LDA run on Ta3CrAl2C2 (P3m1, no. 156) finished: unit-cell volume = 105.3 Å³, number of formula units Z = 1
GFN1-xTB (tight binding) run on zinc-blende AlAs (F-43m, no. 216) finished: cell volume (8 atoms) = 173.5 Å³
PET-MAD-S 1.6 (machine-learned potential) run on Cd3WN4 (I-42m) finished: unit cell volume = 245.2 Å³, number of formula units Z = 2
r²SCAN run on Lu16V15O60(AsO4) (I-4m2, no. 119) finished: unit-cell volume = 2446 Å³, number of atoms in the cell = 192
r²SCAN run on MgTi3N (Pm-3m, no. 221) finished: unit cell volume = 72.95 Å³, number of formula units Z = 1, volume per atom = 14.59 Å³
r²SCAN run on TiNb3C2N2 (P-6m2, no. 187) finished: conventional cell volume = 85.26 Å³, number of atoms in the cell = 8, volume per atom = 10.66 Å³
GGA-PBE run on BaHgTe (P4/nmm) finished: unit cell volume = 234.3 Å³, number of atoms in the cell = 6
r²SCAN run on Ag3Sn5P6 (I-43m, no. 217) finished: conventional cell volume = 1304 Å³, number of atoms in the cell = 56, volume per atom = 23.28 Å³
r²SCAN run on Ca3Ru4Ge4 (I-43m, no. 217) finished: cell volume V = 431.9 Å³, number of formula units Z = 2
r²SCAN run on MgCrTeO6 (P312, no. 149) finished: unit-cell volume = 97.28 Å³, number of formula units Z = 1
r²SCAN run on AlP2 (P6/mmm) finished: unit cell volume (Z = 1) = 46.34 Å³, volume per atom = 15.45 Å³
LDA run on 3R-ZrCl2 (R3m) finished: volume of the unit cell (hexagonal axes) = 181.8 Å³, number of atoms in the cell = 9, volume per atom = 20.20 Å³